DFT results

With DFT-r2SCAN, we obtain for ZrPb2 (Cmcm) a lowest optical phonon at the zone centre (negative if imaginary) of 43.63 cm⁻¹.
Calculations on Yb$_{7}$Ni$_{4}$Sn$_{13}$ intermetallic (P4/m, No. 83) with DFT-r2SCAN yield a bulk modulus of 68 GPa.
With DFT-PBEsol, we obtain for a (100) slab of strontium scandium phosphide (SrScP) (approximately 10 Å thick, indexed in the ordered unit cell, with Zr on the outermost Sc sites) a density of states within about 0.2 eV of the Fermi level of 1.066 states/eV per atom.
Calculations on Sr$_{2}$LaPt$_{4}$Ga$_{3}$ intermetallic (P$\bar{4}$m2, No. 115) with DFT-r2SCAN yield a unscreened plasma energy of free electrons of 3.36 eV, a least unscreened plasma energy over polarisations of 2.06 eV, a lowest plasmon of 12.89 eV, a plasmonic quality −ε1/ε2 at 633 nm of 0.24, a sunlight absorbed by an opaque piece of 44 % and a daylight through a 10 nm film of 35 %.
With DFT-r2SCAN, we obtain for LaMn$_{2}$GeSi (I4mm, No. 107) a net magnetic moment of 0.00 μB per atom.
Calculations on lanthanum cobalt rhodium arsenide (La$_{2}$CoRh$_{3}$As$_{4}$) (P$\bar{4}$m2, No. 115) with DFT-r2SCAN yield an electrons per atom (filled shells, Rh 4d) of 8.3, a band centre from the Fermi level (filled shells, Rh 4d) of -2.87 eV, an electrons per atom (filled shells, As 4s) of 1.5, a band centre from the Fermi level (filled shells, As 4s) of -11.79 eV, an electrons per atom (filled shells, As 4p) of 3.5 and a band centre from the Fermi level (filled shells, As 4p) of -4.11 eV.
With DD-RSH-CAM, we obtain for Te vacancy in Ca5MgTe6 (C2/m) (site 4i at 0.26 0 0.74) (remark: further charges may be stable) a transition level above valence band (+2/+1) of 1.56 eV, a transition level below conduction band (+2/+1) of 1.21 eV, a transition level above valence band (+1/0) of 1.88 eV and a transition level below conduction band (+1/0) of 0.90 eV.
Calculations on kesterite AgCuZnSnSe$_{4}$ with HSE06 + spin-orbit coupling yield a undoped Seebeck coefficient (a, 600 K) of -457 μV/K, a undoped Seebeck coefficient (a, 900 K) of -296 μV/K, a undoped Seebeck coefficient (c, 600 K) of -434 μV/K and a undoped Seebeck coefficient (c, 900 K) of -267 μV/K.
With DFT-r2SCAN, we obtain for TbNiAl$_{2}$ intermetallic (Cmcm, No. 63) an elastic constant (C11) of 185 GPa, an elastic constant (C12) of 60.8 GPa, an elastic constant (C13) of 84.9 GPa, an elastic constant (C22) of 141 GPa, an elastic constant (C23) of 51.2 GPa and an elastic constant (C33) of 171 GPa.
With the Boltzmann equation for a metal (on r²SCAN's electron-phonon coupling, with PBEsol's spin-orbit correction), we obtain for FeB-type HfB (Pnma, No. 62) (spin-orbit: if heavy) a phonon-limited resistivity at 300 K of 17.77 μΩ cm, a phonon-limited resistivity at 300 K along the best direction in r2SCAN, with any correction for spin-orbit coupling of 11.10 μΩ cm, a ratio of the highest to the lowest resistivity by direction in r2SCAN, with any correction for spin-orbit coupling of 2.34, a mean free path of electrons at 300 K in r2SCAN, with any correction for spin-orbit coupling of 7.0 nm, a Drude lifetime of the electrons at 300 K in r2SCAN, with any correction for spin-orbit coupling of 11.9 fs and a resistivity at 300 K of a square wire 8 nm wide in r2SCAN, with any correction for spin-orbit coupling of 17.0 μΩ cm.
Calculations on K2NaInSb2 (Cmce) with r²SCAN+rVV10 yield a bulk over shear modulus of 1.71, a longitudinal sound speed of 3.26 km/s, a transverse sound speed of 1.87 km/s, a mean sound speed of 2.08 km/s, a Debye temperature of 192 K and a minimum lattice thermal conductivity of 0.38 W/(m K).
With DFT-r2SCAN, we obtain for UReC2 (Pnma) a mean Bader basin volume (U) of 15.7 Å³, a mean Bader basin volume (Re) of 13.6 Å³ and a mean Bader basin volume (C) of 10.0 Å³.